Crystal	Space group	Case	Theory	Result	lab value
theta-tantalum nitride	-	+2.25% [1-100] uniaxial strain	AM05+SOC	computed E_g 0.00 eV	unstrained TaN (ε, hexagonal B35): band gap = 0 eV (a metal, no gap)
B2 cobalt aluminide	Pm-3m, No. 221	+1.6% biaxial strain in (001), no Poisson relaxation	PET-OMat-S (machine-learned potential)	E_strain 6.922 meV per atom; avg. in-plane stress (+ = tension) 5.762 GPa	-
GaPt₂Sc	Fm-3m, No. 225	-	PBEsol	lowest Γ-point phonon frequency excluding acoustic modes (imaginary reported as negative) 61.78 cm⁻¹	-
zircon-type terbium arsenate	-	-	r2SCAN	mass per unit volume 6.23 g/cc; ΔE vs. competing phases -228 meV per atom	-